Computed values

Task: estimate the r2SCAN result for intermetallic Y2ZnIn [#225].
Answer: unit cell volume (16 atoms) 395.5 Å³

Task: estimate the MACE-MPA-0 (machine-learned potential) result for Sr3ZrSn2O9 [Cmmm].
Answer: unit cell volume 425.3 Å³ and number of formula units Z 2